{"compound": "GeSe4Zn2", "space_group": "I-42m", "system": "bands: r2scan, direction: fastest, kelvin: 300, field: 100, length: 50", "method": "Monte Carlo on r²SCAN's valleys", "peak electron drift velocity [10⁷ cm/s]": 0.44, "electric field to reach 90% of the maximum electron drift velocity [kV/cm]": 150, "electron velocity roll-off from the peak field Ep to 2E_p [%]": 8, "drift velocity of electrons in an electric field of 100 kV/cm [10⁷ cm/s]": 0.37, "electron ⟨E⟩ at 100 kV/cm [eV]": 0.122, "mean electron velocity over the first 50 nm of travel (E = 100 kV/cm) [10⁷ cm/s]": 0.39}
{"compound": "AgTe2Y", "space_group": "P3m1", "system": "bands: hse06, direction: fastest, kelvin: 300, field: 100, length: 50", "method": "ensemble Monte Carlo (on r²SCAN's valleys corrected by HSE06)", "peak electron drift velocity [10⁷ cm/s]": 0.46, "electric field to reach 90% of the maximum electron drift velocity [kV/cm]": 110, "drift velocity of electrons in an electric field of 100 kV/cm [10⁷ cm/s]": 0.40, "electron ⟨E⟩ at 100 kV/cm [eV]": 0.084, "mean electron velocity over the first 50 nm of travel (E = 100 kV/cm) [10⁷ cm/s]": 0.40, "longitudinal electron mobility (∥ E, Monte Carlo) [cm²/Vs]": 49}
{"compound": "Ba3GaN3", "space_group": "P63/m", "method": "ensemble Monte Carlo (on r²SCAN's valleys corrected by HSE06)", "peak electron drift velocity [10⁷ cm/s]": 1.65, "electric field to reach 90% of the maximum electron drift velocity [kV/cm]": 100, "longitudinal electron mobility (∥ E, Monte Carlo) [cm²/Vs]": 280, "mean electron velocity over the first 50 nm of travel (E = 300 kV/cm) [10⁷ cm/s]": 1.74}